DFT results

At the DFT (PBE) level, CrN (space group P6_3/mmc) shows a density ρ of 6.80 g/cm³, an energy relative to competing phases of -139 meV atom⁻¹, an E_coh per atom of 5.21 eV/atom and a Fermi-level density of states of 0.79 per eV per atom. In experiments on CrN (B1, Fm-3m), the density is 6.1 g/cm³ (X-ray density). In experiments on CrN (NaCl type, Fm-3m), the cohesive energy is 5.14 eV per atom. According to r2SCAN+rVV10, Rb2FeAuCl6 (space group I4/mmm) has a density ρ of 4.09 g/cm³, an energy relative to competing phases of 62 meV atom⁻¹ and an E_coh per atom of 3.28 eV/atom. At the r2SCAN meta-GGA level, CaPtSn (space group Pnma) shows a density ρ of 8.75 g/cm³, an energy relative to competing phases of -81 meV atom⁻¹, an E_coh per atom of 4.68 eV/atom and a Fermi-level density of states of 0.38 per eV per atom. At the DFT (PBE) level, ErCr2B6 (space group Immm) shows a density ρ of 6.82 g/cm³, an energy relative to competing phases of 28 meV atom⁻¹ and a Fermi-level density of states of 0.46 per eV per atom. According to r2SCAN meta-GGA, CaPt2Si2 (space group P4/nmm) has a density ρ of 9.30 g/cm³, an E_coh per atom of 5.57 eV/atom and a Fermi-level density of states of 0.41 per eV per atom. According to r2SCAN meta-GGA, Rb2FeVF6 (space group I4/mmm) has a density ρ of 4.50 g/cm³, an energy relative to competing phases of 58 meV atom⁻¹ and an E_coh per atom of 4.50 eV/atom. According to r2SCAN meta-GGA, hexagonal Pd2Si has a density ρ of 9.45 g/cm³, an energy relative to competing phases of -102 meV atom⁻¹, an E_coh per atom of 4.97 eV/atom and a Fermi-level density of states of 0.19 per eV per atom. When it is measured, the density is 9.59 g/cm³. At the DFT (PBE) level, EuSiN2 (space group P2_1/c) shows a density ρ of 6.30 g/cm³ and an E_coh per atom of 5.41 eV/atom. According to r2SCAN meta-GGA, CeOs2Si2 (space group I4/mmm) has a density ρ of 11.11 g/cm³, an energy relative to competing phases of -110 meV atom⁻¹, an E_coh per atom of 6.69 eV/atom and a Fermi-level density of states of 0.83 per eV per atom. At the r2SCAN meta-GGA level, Na2ZrF6 (space group Pmn2_1) shows a density ρ of 3.58 g/cm³, an energy relative to competing phases of 14 meV atom⁻¹ and an E_coh per atom of 5.09 eV/atom. At the r2SCAN+D4 level, HgBrCl (space group Pnma) shows a density ρ of 5.86 g/cm³ and an energy relative to competing phases of 9 meV atom⁻¹. In experiments on HgBrCl (phase not stated), the density is 5.72 g/cm³. According to r2SCAN meta-GGA, Sc9Ir4Ge (space group P6_3/mmc) has a density ρ of 7.52 g/cm³, an energy relative to competing phases of 120 meV atom⁻¹, an E_coh per atom of 5.67 eV/atom and a Fermi-level density of states of 0.83 per eV per atom. According to r2SCAN+rVV10, LiAuI2 (space group P3_221) has a density ρ of 5.92 g/cm³, an energy relative to competing phases of 42 meV atom⁻¹ and an E_coh per atom of 2.75 eV/atom. According to r2SCAN+rVV10, MgAl2As2 (space group R-3m) has a density ρ of 3.57 g/cm³, an energy relative to competing phases of 118 meV atom⁻¹ and an E_coh per atom of 3.55 eV/atom. According to r2SCAN meta-GGA, NaCaIrH6 (space group F-43m) has a density ρ of 4.71 g/cm³, an energy relative to competing phases of -60 meV atom⁻¹ and an E_coh per atom of 3.35 eV/atom. At the r2SCAN+rVV10 level, PtSn3SiO4 (space group R3m) shows a density ρ of 7.78 g/cm³, an energy relative to competing phases of 48 meV atom⁻¹ and an E_coh per atom of 5.41 eV/atom. At the DFT (PBE) level, MnFeGe (space group P4/nmm) shows a density ρ of 7.61 g/cm³, an energy relative to competing phases of 18 meV atom⁻¹, an E_coh per atom of 4.28 eV/atom and a Fermi-level density of states of 0.57 per eV per atom. According to r2SCAN+D4, Li5BiI4 (space group C2/m) has a density ρ of 4.62 g/cm³ and an energy relative to competing phases of 59 meV atom⁻¹. According to r2SCAN meta-GGA, Mn2Co4InSb (space group P4/mmm) has a density ρ of 9.16 g/cm³ and a Fermi-level density of states of 0.43 per eV per atom. At the r2SCAN+rVV10 level, BaMoO3Br2 (space group Cm) shows a density ρ of 4.92 g/cm³, an energy relative to competing phases of 130 meV atom⁻¹ and an E_coh per atom of 4.98 eV/atom. According to r2SCAN+U, K4Fe13O21 (space group C2/m) has a density ρ of 4.22 g/cm³. At the r2SCAN+rVV10 level, Cs2WTe4 (space group P2_1/m) shows a density ρ of 5.30 g/cm³ and an E_coh per atom of 3.48 eV/atom. At the r2SCAN+U level, PdCrCl6 (space group R3) shows a density ρ of 3.20 g/cm³ and an energy relative to competing phases of 15 meV atom⁻¹. According to r2SCAN+rVV10, SnB4O7 (space group P2_12_12) has a density ρ of 3.86 g/cm³, an energy relative to competing phases of 54 meV atom⁻¹ and an E_coh per atom of 6.42 eV/atom. In experiments on SnB4O7 (β, Pmn21), the density is 4.44 g/cm³ (calculated from X-ray cell).